First-principles data

tetragonal scandium yttrium nitride ScYN₂ (space group P4/nmm)
functional: DFT (PBEsol)
E_form: -1.93 eV per atom

monoclinic iron rhodium fluoride FeRhF₈ (space group C2/m)
functional: r²SCAN+U
E_form: -1.97 eV per atom

half-Heusler TaCoSn (space group F-43m)
functional: PET-OMat-S (machine-learned potential)
E_form: -0.27 eV per atom

trigonal zirconium oxide Zr₁₅O₂ (space group P3̄1m)
functional: DFT (r2SCAN)
E_form: -0.66 eV per atom

Ag2Cd5In4Se12 (space group P21)
functional: r²SCAN+rVV10
E_form: -0.61 eV per atom

tetragonal PaCCl (space group P4/nmm)
functional: r²SCAN+rVV10
E_form: -1.34 eV per atom

rhombohedral francium bismuth chloride Fr₃Bi₂Cl₉ (space group R3m)
functional: r²SCAN+rVV10
E_form: -1.77 eV per atom

Cu2BeTe2 (space group P-4m2)
functional: DFT (r2SCAN)
E_form: -0.04 eV per atom

Lu5YCu4 (space group P4/m)
functional: DFT (r2SCAN)
E_form: -0.16 eV per atom

Hf3B4C (space group P63/mmc)
functional: DFT (r2SCAN)
E_form: -1.04 eV per atom

trigonal rubidium platinum antimonide Rb₄Pt₃Sb₂ (space group P3̄m1)
functional: r²SCAN+rVV10
E_form: -0.42 eV per atom

cubic francium barium uranium oxide Fr₄BaU₃O₁₂ (space group Im3̄)
functional: DFT (r2SCAN)
E_form: -2.92 eV per atom

hexagonal LaAuGa intermetallic (space group P6₃/mmc)
functional: r²SCAN+D3(BJ)-ATM
E_form: -0.85 eV per atom

rhombohedral Bi₂MgO₃(TeO₃) (space group R3)
functional: DFT (r2SCAN)
E_form: -1.49 eV per atom

Fe3O4 (space group Cm)
functional: r²SCAN+U
E_form: -1.63 eV per atom
lab value: Fe3O4 (magnetite, Fd-3m): formation enthalpy = -1120.9 kJ/mol (298.15 K)

tetragonal Na₂MgGeO₄ (space group I4̄)
functional: DFT (PBEsol)
E_form: -2.04 eV per atom

EuB6 (space group Pm-3m)
functional: DFT (PBE)
E_form: -0.49 eV per atom

hexagonal yttrium scandium boride YSc₃B₈ (space group P6/mmm)
functional: DFT (PBEsol)
E_form: -0.80 eV per atom

rhombohedral PbPo(BO₃)₂ (space group R3̄)
functional: DFT (r2SCAN)
E_form: -1.88 eV per atom

Ba2ScNbO6 (space group R-3m)
functional: DFT (r2SCAN)
E_form: -3.40 eV per atom

Lu4IrCuZn2 (space group R-3m)
functional: DFT (PBEsol)
E_form: -0.49 eV per atom

rhombohedral SbPTe₃ (space group R3m)
functional: r²SCAN+rVV10
E_form: 0.05 eV per atom

tetragonal IrCuIn₂ intermetallic (space group P4/mmm)
functional: r²SCAN+SOC
E_form: 0.00 eV per atom

trigonal CsRb₂H₂(BH₄) (space group P3m1)
functional: r²SCAN+rVV10
E_form: -0.38 eV per atom